| Compound | Space group | Theory | Remark | Net magnetic moment [μB per formula unit] |
|---|---|---|---|---|
| Mn5Ni | P4/mmm | r2SCAN meta-GGA | doubtful; another spin order may be lower | 3.25 |
| CrMn2Ni | P4/mmm | PBEsol+SOC | doubtful | 4.78 |
| Cl4 Li2 Mg1 | #148 | r2SCAN meta-GGA | - | 0.00 |
| NdRe2B2 | Fddd | DFT (PBE) | 4f moments left out | 0.00 |
| SrTiGeO5 | Cc | r2SCAN meta-GGA | - | 0.00 |
| Cr1 Se6 W1 | #123 | DFT (PBEsol) | doubtful; another spin order may be lower | 1.77 |
| Al2 Cu1 Ga1 Ni2 | #164 | r2SCAN meta-GGA | - | 0.00 |
| C2 N7 Na3 Rb2 | #69 | r2SCAN meta-GGA | - | 0.00 |
| N1 Sc1 Zn1 | #143 | r2SCAN meta-GGA | - | 0.00 |
| Bi1 Cl2 Pr1 Se2 | #99 | PBEsol+D3 | another spin order may be lower | 2.00 |
| C5 Hf1 Nb1 Ta1 Ti2 | #8 | r2SCAN meta-GGA | - | 0.00 |
| Br4 Cs1 O1 Ru1 | #131 | r2SCAN meta-GGA | - | 0.00 |
| Cl1 I1 Sn1 | #62 | optB86b-vdW | - | 0.00 |
| O4 Ta1 Ti1 | #65 | PW91+SOC | - | 0.65 |
| Ag2 Mn1 Sb2 Te6 | #12 | DFT-LDA | another spin order may be lower | 3.49 |
| Cd1 Cs1 Na1 S2 | #119 | r2SCAN meta-GGA | - | 0.00 |